## Hf3TiS4Se4 (Pm)
rVV10 results
remark: without LO-TO splitting
maximum zone-center phonon frequency (no LO-TO splitting): 308 cm⁻¹

## Ca3Al2P4 (C2/c), substitutional carbon impurity at the phosphorus site, Wyck. 8f, x/a = 0.16, y/b = 0.09, z/c = 0.94
r2SCAN with HSE06 band edges results
zero-phonon line (ZPL) for electron capture at q = 0: 1.60 eV
Franck–Condon shift for electron capture at charge 0: 0.44 eV
⟨ħω⟩ (e⁻ capture, initial q = 0): 37 meV
lower-bound Huang-Rhys factor for capture of an electron by the defect with charge 0: 11.8
classical nonradiative multiphonon (NMP) barrier for electron capture in charge state 0: 0.76 eV
peak photon energy emitted if electron capture by the 0 charge state is radiative: 1.16 eV